Simulation summary

Compound, Space group, Theory, Electronic heat capacity coefficient [mJ/(mol K²)]
intermetallic RhCo3Ni, Imm2, PBEsol+DMFT, 64.50
BaCo2Ga2, I4/mmm, PBEsol+DMFT, 6.350